Computed values

- Sc8Zr4In in C2/m: r2SCAN meta-GGA interstitial electron count per f.u. 0.08
- Sc5Ge2As in I4/mcm: r2SCAN meta-GGA interstitial electron count per f.u. 0.33
- Ba3FeN3 in P63/m: r2SCAN meta-GGA interstitial electron count per f.u. 0.10
- Ca8N4Se in F-43m: r2SCAN meta-GGA interstitial electron count per f.u. 0.95
- Ba8Rh3Au2 in C2/m: r2SCAN meta-GGA interstitial electron count per f.u. 0.08
- Sc12Ni6In in No. 204: r2SCAN meta-GGA interstitial electron count per f.u. 0.96
- Sc6Mg2C in No. 225: r2SCAN meta-GGA interstitial electron count per f.u. 0.72